Simulation summary

We ran GGA-PBEsol on Zn3CSe in P3m1 and found that its unit cell volume (Z = 1) is 73.38 Å³.